Calculated properties

Within r2SCAN+rVV10, CdBeTe2 (space group Pna21) (at 600 K) is found to have a 50% thermal conductivity accumulation frequency of 27 cm-1 and a 90% thermal conductivity accumulation frequency of 89 cm-1.